DFT results

r2SCAN+rVV10 run on FeRh(110) [Pm-3m] deposited on Sc2Te3(001) [Fddd] finished: shortest distance across = 2.62 Å, interface dipole = 0.40 eV
r2SCAN+rVV10 run on V2GaC(0001) [P6_3/mmc] deposited on ZrO2(001) [P4_2/nmc] finished: shortest distance across = 2.01 Å, interface dipole = 0.68 eV